Calculated properties

Formula  Space group  Theory  DOS at EF [per eV per atom]
BaCo8P4  I4/m  DFT (r2SCAN)  0.63
Y4AuSe2S  P2/m  DFT (r2SCAN)  0.54
FrAmS2  R-3m  r2SCAN+rVV10  0.58
TiNb2Sn  Ama2  DFT (r2SCAN)  1.27
Y5RhPd4  P4/mmm  DFT (r2SCAN)  0.57
Hf5Zr5Sb6  Amm2  DFT (r2SCAN)  0.70
GdIr2B2  Fddd  DFT (r2SCAN)  0.44
Sr4Pd2Bi5  P2/m  r2SCAN+rVV10  0.39
Y6Co2Bi  Immm  DFT (r2SCAN)  0.55
TaCoIrPt  Pmmm  DFT (r2SCAN)  0.30
Pt3AgB  R-3m  DFT (r2SCAN)  0.40
TiRhPt  P6_3/mmc  DFT (r2SCAN)  0.62